{"formula": "Rb3K2CuAs2", "sg": "R-3m", "xc": "HISS", "conventional cell volume (hexagonal axes) [Å³]": 793.6, "number of formula units Z": 3}
{"formula": "tetragonal YFeO₄", "sg": "I4₁/amd", "xc": "r2SCAN+U", "volume of the unit cell (24 atoms) [Å³]": 316.8}
{"formula": "trigonal BaCaCu₂Zn₂", "sg": "P-3m1", "xc": "MS-B86bl", "unit cell volume [Å³]": 142.6, "number of formula units Z": 1}
{"formula": "monoclinic niobium ditelluride (NbTe₂)", "sg": "Cm", "xc": "DFT-LDA", "cell volume [Å³]": 149.9, "number of formula units Z": 2}
{"formula": "theta-dinickel silicide", "sg": "P6₃/mmc", "xc": "r2SCAN meta-GGA", "unit cell volume [Å³]": 63.98, "number of atoms in the cell": 6}
{"formula": "tetragonal PbGeHf₂O₆", "sg": "P4/mmm", "xc": "DFT (PBEsol)", "volume of the conventional unit cell [Å³]": 136.9, "number of atoms in the cell": 10}
{"formula": "rhombohedral ScTi₆Sn₄", "sg": "R-3m", "xc": "r2SCAN meta-GGA", "cell volume (hexagonal axes) [Å³]": 651.4, "number of formula units Z": 3}
{"formula": "orthorhombic W₂NiPt", "sg": "Pmmm", "xc": "EAM (force field)", "remark": "doubtful: it relaxed to a cell whose proportions differ from the given one's by over 8%", "cell volume V (Z = 1) [Å³]": 60.77, "volume per atom [Å³]": 15.19}
{"formula": "CaCu2O3", "sg": "Cmmm", "xc": "r2SCAN+U", "unit-cell volume (Z = 2) [Å³]": 142.6}
{"formula": "CsGeI2Br", "sg": "Pmmm", "xc": "PET-MAD-S 1.6 (machine-learned potential)", "conventional cell volume (Z = 1) [Å³]": 196.4}
{"formula": "Zr4CN3", "sg": "Cmmm", "xc": "vdW-DF3-opt2", "unit cell volume (Z = 2) [Å³]": 195.4}
{"formula": "Li2MnRhO6", "sg": "C2", "xc": "r2SCAN meta-GGA", "unit cell volume [Å³]": 204.6, "number of formula units Z": 2, "volume per atom [Å³]": 10.23}